First-principles data

Crystal	Space group	Functional	Perceptual lightness L*	a* coordinate in CIELAB color space	CIELAB b*	C*
nickel cobalt germanide Ni<sub>2</sub>CoGe	P4/mmm	DFT (r2SCAN)	84	0.00	4	4